{"compound": "TiCu2Zn3", "space_group": "#194", "method": "DFT (r2SCAN)", "unit cell volume [Å³]": 163.7, "number of formula units Z": 2}
{"compound": "InSb-I", "method": "LAK", "volume of the unit cell [Å³]": 301.3, "number of formula units Z": 4}
{"compound": "L12 MnNi3", "method": "PET-OMat-S (machine-learned potential)", "unit-cell volume (Z = 1) [Å³]": 44.99}
{"compound": "Li2HgCdSb2", "space_group": "#115", "method": "r2SCANh", "unit-cell volume (6 atoms) [Å³]": 148.4}
{"compound": "FePS3", "space_group": "#12", "method": "DFT (PBE)", "volume of the unit cell [Å³]": 448.4, "number of atoms in the cell": 20}
{"compound": "Cr4PtGaS8", "space_group": "#216", "method": "PET-OMat-S (machine-learned potential)", "volume of the conventional unit cell (56 atoms) [Å³]": 999.9}
{"compound": "Zr8CuRuRh2", "space_group": "#139", "method": "r2SCAN+SOC", "cell volume V [Å³]": 461.5, "number of atoms in the cell": 24}
{"compound": "LN-type ZnSnO3", "method": "HSEsol", "unit cell volume (hexagonal axes, 30 atoms) [Å³]": 328.5}
{"compound": "CdHg2Cu2Te5", "space_group": "#160", "method": "DFT (r2SCAN)", "volume of the unit cell (hexagonal axes) [Å³]": 922.9, "number of formula units Z": 3, "volume per atom [Å³]": 30.76}
{"compound": "Cu2InAlSe4", "space_group": "#164", "method": "DFT (PBEsol)", "conventional cell volume [Å³]": 190.7, "number of formula units Z": 1}
{"compound": "Pd6InGe", "space_group": "#69", "method": "DFT (r2SCAN)", "unit cell volume [Å³]": 496.3, "number of atoms in the cell": 32, "volume per atom [Å³]": 15.51}
{"compound": "Ni7Cu", "space_group": "#225", "method": "DFT (r2SCAN)", "unit cell volume [Å³]": 339.2, "number of atoms in the cell": 32}
{"compound": "MnPd4Cu3Ni", "space_group": "Fmm2", "method": "DFT (r2SCAN)", "unit cell volume [Å³]": 478.6, "number of formula units Z": 4}
{"compound": "VO", "space_group": "#59", "method": "hybrid DFT (HSE06)", "cell volume [Å³]": 39.40, "number of formula units Z": 2}
{"compound": "YSc4BN6", "space_group": "#99", "method": "DFT (PBEsol)", "unit cell volume [Å³]": 136.4, "number of formula units Z": 1}
{"compound": "D019 Ti3Al", "method": "DFT (r2SCAN)", "unit cell volume [Å³]": 132.4, "number of formula units Z": 2}